## Na3Sc3SnO8 (R-3m)
HSE06 results
calculated E_gap: 5.0 eV

## Cs3I2Cl (P-3m1, no. 164)
HSE06 results
calculated E_gap: 5.0 eV

## strontium silver ruthenium oxide (Sr2Ag2RuO6) (C2/m, no. 12)
HSE06 results
calculated E_gap: 0.5 eV

## gallium chromium sulfide (GaCrS3) (C2/c, no. 15)
r²SCAN results
calculated E_gap: 1.3 eV

## Ta2CrMn (P4/mmm)
HISS results
calculated E_gap: 0.0 eV

## uranium molybdenum boride (UMoB4) (Cmmm, no. 65)
r²SCAN results
calculated E_gap: 0.0 eV

## Na3Cr3VSe8 (R-3m)
HSE06 results
calculated E_gap: 0.4 eV

## indium selenide (In25Se24) (Cm, no. 8)
r²SCAN+rVV10 results
calculated E_gap: 0.0 eV

## iron palladium arsenide (FePdAs) (P4/nmm, no. 129), with the lattice vectors of FePdP
HSE06 results
calculated E_gap: 0.0 eV

## Al2Te5 (Cmc21), -1% biaxial strain in the (001) plane
mBEEF results
calculated E_gap: 1.4 eV

## tin niobium selenide (SnNbSe2) (P-6m2, no. 187)
r²SCAN results
calculated E_gap: 0.0 eV

## Co7Sn8 intermetallic (P2/m, no. 10)
r²SCAN results
calculated E_gap: 0.0 eV